DFT results

## α-TeO2 in P41212, No. 92, S substitutional on O
r²SCAN with HSE06 band edges results
remark: further charges may be stable
transition level above valence band (+4/0): 1.38 eV
transition level below conduction band (+4/0): 2.78 eV
transition level above valence band (0/-2): 3.25 eV
transition level below conduction band (0/-2): 0.91 eV

## C13H9ClN4OS in P-1
r²SCAN+rVV10 shifted to the HSE06 gap results
refractive index at long wavelengths: 1.87
electronic permittivity: 3.51
refractive index at 589 nm: 1.94
birefringence at long wavelengths: 0.290
birefringence at 589 nm: 0.352
Abbe number: 16

## crystalline Mo3ZrN4/a-HfO2, interfacial oxygen 7 nm⁻²
r²SCAN with HSE06 band edges results
remark: a learned potential made the glass; doubtful
hole barrier: 3.783 eV

## Ba3FeBi2O9 in P-3m1, No. 164, +4.5% shear strain between [11-20] and [1-100]
r²SCAN results
remark: without LO-TO splitting
highest zone-center phonon: 558 cm-1

## ZrAuSn2 in P4/mmm, No. 123
GGA-PBEsol results
lowest optical phonon at the zone centre (negative if imaginary): 70.34 cm⁻¹

## Ca2LaAgF8 in I4/mmm, No. 139, at 300 K
r²SCAN results
lattice thermal conductivity (a): 2.9 W/(m K)
lattice thermal conductivity (b): 2.9 W/(m K)
lattice thermal conductivity (c): 2.7 W/(m K)

## Mg(ClO4)2·2H2O in C2/m, No. 12
r²SCAN and r²SCAN+rVV10 results
remark: has imaginary modes
electronic permittivity: 2.25
refractive index: 1.50
birefringence: 0.017
reflectance below the gap: 0.040
electronic polarisability: 12.8 Å³ per formula unit
highest polar longitudinal frequency: 3811 cm-1

## Y2ScRh3 in P4/mmm, No. 123
r²SCAN results
interband ε2 (3 eV): 7.9
interband ε2 (5 eV): 10

## In2SnS in I-42d, No. 122
GW (G₀W₀@HSE06) results
theoretical least direct gap: 0.33 eV
quasiparticle weight at valence top: 0.73
quasiparticle weight at conduction bottom: 0.75

## Mn3O(001) surface in P4/nmm, No. 129
RPBE results
adsorption energy of H by RPBE: -0.23 eV
adsorption energy of OH by RPBE: -0.87 eV
adsorption energy of H less that of OH by RPBE: 0.64 eV

## La2Ag3Al5 in P-4m2, No. 115
r²SCAN results
formation energy: -0.35 eV/atom

## HfNBr in Pmmn, No. 59, conduction electrons
HSE06+SOC results
Seebeck coefficient at 300 K (doping 1e+18 per cm³): -494 μV/K
Seebeck coefficient at 300 K (doping 1e+19 per cm³): -296 μV/K
Seebeck coefficient at 300 K (doping 1e+20 per cm³): -104 μV/K
Seebeck coefficient at 300 K (doping 1e+21 per cm³): -11 μV/K